{"compound": "CsNa2CuTe2", "space_group": "P4mm", "method": "LDA", "unit cell volume [Å³]": 196.6, "number of formula units Z": 1}
{"compound": "MnCuCoAl", "space_group": "F-43m, No. 216", "method": "PBEsol", "unit cell volume [Å³]": 189.0, "number of formula units Z": 4}
{"compound": "ThCr2Si2-type LuIr2Si2", "space_group": "I4/mmm, No. 139", "method": "r2SCAN", "unit cell volume [Å³]": 160.3, "number of formula units Z": 2}
{"compound": "Sr3In2P4", "space_group": "Pnnm, No. 58", "method": "r2SCAN+rVV10", "unit cell volume (Z = 2) [Å³]": 479.5}